BaSn4Te5 [I4/m], temperature: 300 / PET-OMAD, anharmonic (SCPH), at 300 K (on a structure that the potential relaxed and DFT didn't) / mean atomic volume at 300 K by SCPH with a machine-learned force field (MLFF) 34.20 Å^3/atom / lattice vibrational entropy at T = 300 K (SCPH, ML force field) 521 J/(mol K)
KIrTe2 [R-3m], temperature: 300 / PET-OMat, anharmonic (SCPH), at 300 K, on a structure that the potential relaxed and DFT didn't / mean atomic volume at 300 K by SCPH with a machine-learned force field (MLFF) 29.24 Å^3/atom / lattice vibrational entropy at T = 300 K (SCPH, ML force field) 163.2 J/(mol K)